First-principles data

| Crystal | Space group | Case | Method | Remark | Result |
|---|---|---|---|---|---|
| InGaAs2 | P-4m2 | Si migration by the interstitial mechanism, ordered zinc-blende, charge +2 | HSE06 | - | migration barrier (within the (0 0 1) plane) 0.89 eV |
| CHf2N4 | P-3m1 | nickel-on-hafnium substitution | r2SCAN with HSE06 band edges | - | transition level above valence band (-1/-2) 1.49 eV; transition level below conduction band (-1/-2) 2.05 eV; transition level above valence band (-2/-3) 2.98 eV; transition level below conduction band (-2/-3) 0.57 eV; transition level above valence band (-3/-4) 3.51 eV |
| H6Sr2V | Fm-3m | - | r2SCAN | - | field gradient's asymmetry (H) 0.00; quadrupole coupling size (H) 0.030 MHz; highest NQR line (H) 0.023 MHz |
| WN (10-10) contact on KGa3 (112) | - | - | r2SCAN+rVV10 with HSE06 band edges | this method failed a lab check: a barrier's change between two metals on one substrate | electron barrier 0.41 eV; hole barrier 0.11 eV |
| Ba3Cu2O9Pu | C2/m | - | r2SCAN | - | formation energy -2.26 eV/atom |
| C4H10CdN6OS2 | P2/c | - | r2SCAN+rVV10 | - | mean electron effective mass 6.00 m_e |
| C10H7ClN2O2 | P21 | - | r2SCAN+rVV10 | - | mean Bader charge (C) 0.41 e; mean Bader charge (H) 0.15 e; mean Bader charge (O) -1.18 e; mean Bader charge (N) -1.28 e; mean Bader charge (Cl) -0.23 e |
| B2BaSe6 | Cmce | - | r2SCAN | - | mean on site force constant (Ba) 30 N/m; mean on site force constant (B) 217 N/m; mean on site force constant (Se) 149 N/m |